Calculated properties

Compound	Symmetry	System	Theory	Calculated VBM–CBM gap [eV]
cubic pyrochlore lead pyrotantalate	-	12 GPa	HSE06	2.38
AcPd3	Pm-3m	-	r2SCAN	0.00
ordered In0.25Al0.75Sb0.5As0.5	P-4m2	-	PBEsol	0.82
Bi2ZnTiO6 (bismuth zinc titanate)	I4mm	-	HSE06+D3	2.75